Simulation summary

Within r²SCAN, scandium tellurate in P321, trigonal is found to have an electron effective mass m* of 0.98 mₑ. MgMoN2 in P63mc, hexagonal was studied in r²SCAN, where its electron effective mass m* equals 0.57 mₑ.